Computed values

Q: What does r²SCAN give for PbTe [No. 136] (fixed HgTe cell)?
A: The lowest optical-branch frequency at the BZ center (negative for an imaginary mode) is -60.75 cm-1.